Computed values

* HfV2WN4 (Pmm2): r2SCAN (remark: doubtful) electron-phonon coupling constant λ 0.184, electrons' mean free path at 300 K 7.910 nm
* non-crystalline InGaSnZnOx (In:Ga:Sn:Zn = 33:26:22:19): r2SCAN+rVV10 (remark: a learned potential made the glass; this method failed its lab check; its conductivities tend to be low) Allen-Feldman thermal conductivity (100 K) 0.444 W/(m K), Allen-Feldman thermal conductivity (150 K) 0.583 W/(m K), Allen-Feldman thermal conductivity (200 K) 0.679 W/(m K), Allen-Feldman thermal conductivity (250 K) 0.744 W/(m K), Allen-Feldman thermal conductivity (400 K) 0.846 W/(m K), Allen-Feldman thermal conductivity (500 K) 0.876 W/(m K)